DFT results

r²SCAN predicts that Ba2Ge5Si3O18 in P-6 has an E$_g$ (r2SCAN, no SOC) of 4.15 eV. r²SCAN+U gives Ba2FeReO6 in I4/mmm a N(E$_F$) with SOC of 0.20 per eV per atom. r²SCAN predicts that In$_3$Ir$_2$ZrY$_2$ in Amm2, No. 38 has a bulk modulus B$_0$ of 101 GPa. PBEsol predicts that YH$_2$S$_2$Cl in P2$_1$/m, No. 11 has a hole effective mass m$_h$* harmonically averaged over directions of 0.870 m_e and a frequency of the highest optical mode at Γ in the computed cell of 2544 cm^-1.